Simulation summary

Ti3Se4Te2 (space group C2/m) was studied in r2SCAN+D3(BJ), where its unit cell volume equals 426.9 Å³ and its number of atoms in the cell equals 18.
Within SOGGA, Ta2W4Mo (space group R-3m) is found to have a unit cell volume (hexagonal axes) of 336.7 Å³, a number of formula units Z of 3 and a volume per atom of 16.03 Å³.
Ag2In2SeS3 (space group No. 5) was studied in r2SCAN+rVV10, where its unit cell volume equals 400.2 Å³ and its number of formula units Z equals 2.
In2AlAs3 (space group No. 156) was studied in PET-OMAD-S (machine-learned potential), where its unit cell volume (6 atoms) equals 158.3 Å³.
ordered Hg0.25Mg0.75Se (space group No. 215) was studied in PBEsol, where its unit cell volume equals 214.1 Å³ and its number of atoms in the cell equals 8.
Within PBE+D3, GaAs (space group R-3m) is found to have a unit cell volume (hexagonal axes) of 285.6 Å³ and a number of atoms in the cell of 12.
ScLuAl2O6 (space group No. 121) was studied in LDA, where its unit cell volume equals 186.4 Å³ and its number of formula units Z equals 2.
Ba4NI5 (space group No. 23) was studied in r2SCAN+rVV10, where its unit cell volume equals 896.6 Å³ and its number of formula units Z equals 2.
Zr3CuPtNiAl3 (space group No. 174) was studied in MACE-MPA-0 (machine-learned potential), where its unit cell volume (Z = 1) equals 151.7 Å³ and its volume per atom equals 16.86 Å³.
Within PBEsol, ordered Ga0.2Al0.8N (space group No. 44) is found to have a unit cell volume (20 atoms) of 213.2 Å³ and a volume per atom of 10.66 Å³.
ScMgSn (space group No. 129) was studied in r2SCAN, where its unit cell volume (6 atoms) equals 138.1 Å³.
Within PBEsol, InAl2P2Sb (space group No. 156) is found to have a unit cell volume (Z = 1) of 146.9 Å³.
Within PET-MAD-S 1.6+D3(BJ) (machine-learned potential), YPtBi (space group No. 216) is found to have a unit cell volume of 295.1 Å³ and a number of atoms in the cell of 12.
Within r2SCAN, La4Y4Sc (space group No. 139) is found to have a unit cell volume (Z = 2) of 620.8 Å³.
CsFeGeO4 (space group No. 82) was studied in r2SCAN, where its unit cell volume equals 274.7 Å³ and its number of formula units Z equals 2.
Within r2SCAN, Ga4Ge3 (space group No. 12) is found to have a unit cell volume of 2936 Å³ and a number of formula units Z of 20.
MgMnTeO6 (space group No. 149) was studied in HSE06 (remark: not the ground state), where its unit cell volume (Z = 1) equals 96.72 Å³.
Within rSCAN, Hg2STe (space group No. 156) is found to have a unit cell volume of 123.4 Å³, a number of formula units Z of 1 and a volume per atom of 30.84 Å³.
Within PBE, ordered Ga0.2Al0.8P (space group No. 160) is found to have a unit cell volume (hexagonal axes) of 628.3 Å³ and a number of atoms in the cell of 30.
Co3CuInSb (space group P3m1) was studied in N12, where its unit cell volume equals 79.49 Å³ and its number of formula units Z equals 1.
Li2NbAsO6 (space group No. 146) was studied in PBEsol, where its unit cell volume (hexagonal axes, Z = 3) equals 307.5 Å³.
Na2FeH4 (space group No. 139) was studied in PET-OMat-S (machine-learned potential), where its unit cell volume equals 133.4 Å³ and its number of atoms in the cell equals 14.
WMn2Si (space group No. 225) was studied in mBEEF, where its unit cell volume (Z = 4) equals 185.0 Å³.
CrSeI (space group No. 59) was studied in r2SCAN+rVV10, where its unit cell volume equals 164.5 Å³, its number of formula units Z equals 2 and its volume per atom equals 27.41 Å³.